Calculated properties

## Ni2CoSi6 (P-3m1)
DFT-PBEsol results
unit cell volume (Z = 1): 114.5 Å³

## Pb2InCsF6 (R3)
LAK results
unit cell volume (hexagonal axes, 30 atoms): 625.8 Å³
volume per atom: 20.86 Å³

## NiCo2Si3P6 (C2)
OFR2 results
unit cell volume: 394.4 Å³
number of formula units Z: 2
volume per atom: 16.43 Å³

## AlCoFe (P3m1)
DFT (LDA) results
unit cell volume: 64.54 Å³
number of atoms in the cell: 6

## WV2O6 (P-31m)
r2SCAN+U results
unit cell volume (Z = 1): 92.43 Å³

## Zr2N2Se (P63/mmc)
PET-OMAD-S+D3(BJ) (machine-learned potential) results
unit cell volume: 145.7 Å³
number of formula units Z: 2

## Sr2Hg4CdSn (R-3m)
DFT-PBE results
unit cell volume (hexagonal axes, 24 atoms): 672.5 Å³

## Ga2Ca6O (Fm-3m)
DFT-PBEsol results
unit cell volume: 900.5 Å³
number of formula units Z: 4
volume per atom: 25.02 Å³

## VTlRb2OF5 (I4mm)
r2SCAN+U results
unit cell volume (20 atoms): 368.4 Å³

## C15 HfZn2 (Fd-3m)
DFT-PBEsol results
unit cell volume (24 atoms): 378.3 Å³

## Sr3Fe2MoO9 (C2/m)
DFT-r2SCAN results
unit cell volume: 730.2 Å³
number of atoms in the cell: 60

## ZrTi3Si8 (Amm2)
DFT-r2SCAN results
unit cell volume: 357.0 Å³
number of atoms in the cell: 24
volume per atom: 14.87 Å³

## AcTeF (P63/mmc)
DFT-r2SCAN results
unit cell volume: 159.7 Å³
number of atoms in the cell: 6
volume per atom: 26.61 Å³

## CuNi (C2/m)
EAM (force field) results
unit cell volume (Z = 4): 91.95 Å³
volume per atom: 11.49 Å³

## WNbKO6 (Imma)
DFT-r2SCAN results
unit cell volume: 555.1 Å³
number of formula units Z: 4

## Pb2MgI6 (C2/m)
r2SCAN+rVV10 results
unit cell volume: 724.2 Å³
number of atoms in the cell: 18

## Sn2Pb3Se5 (I4/mmm)
DFT-PBEsol results
unit cell volume: 551.5 Å³
number of atoms in the cell: 20

## NbW2HfSi4 (Pmm2)
PET-OMat-S (machine-learned potential) results
unit cell volume (Z = 1): 128.0 Å³

## SnCuO2 (P4mm)
r2SCAN+D3(BJ) results
unit cell volume (Z = 1): 63.41 Å³
volume per atom: 15.85 Å³

## Sc3Nb3Rh4In6 (Amm2)
DFT-PBEsol results
unit cell volume (Z = 2): 589.6 Å³

## In3Ga3Al2As8 (R3m)
DFT-r2SCAN results
unit cell volume (hexagonal axes): 1194 Å³
number of atoms in the cell: 48

## fluorite-type TiH2
MS2 results
unit cell volume: 85.08 Å³
number of atoms in the cell: 12

## ReCoF6 (R-3)
DFT-PBE results
unit cell volume (hexagonal axes): 336.0 Å³
number of atoms in the cell: 24

## LuNiAs (F-43m)
DFT-r2SCAN results
unit cell volume: 211.4 Å³
number of formula units Z: 4
volume per atom: 17.62 Å³

## ZnNiCoTa (F-43m)
DFT-r2SCAN results
unit cell volume (Z = 4): 207.0 Å³

## W8Al (I4/mmm)
MACE-MPA-0 (machine-learned potential) results
unit cell volume (Z = 2): 287.0 Å³
volume per atom: 15.94 Å³

## OsLuSi3 (I4mm)
DFT-PBEsol results
unit cell volume (Z = 2): 165.7 Å³

## ZrPbBa2O6 (P4/mbm)
DFT-r2SCAN results
unit cell volume: 304.8 Å³
number of formula units Z: 2
volume per atom: 15.24 Å³

## AlGa2CuSr (I-4m2)
MACE-MPA-0 (machine-learned potential) results
unit cell volume (10 atoms): 202.7 Å³

## Sb2Se3 (Pnma)
HSE06+D3 results
unit cell volume (Z = 4): 513.0 Å³

## LaAlTeSe (Pm)
DFT-HSE06 results
unit cell volume (12 atoms): 324.5 Å³
volume per atom: 27.04 Å³

## In2Ga4AsP3BiSb (C2)
r2SCAN+rVV10 results
unit cell volume: 606.1 Å³
number of atoms in the cell: 24
volume per atom: 25.25 Å³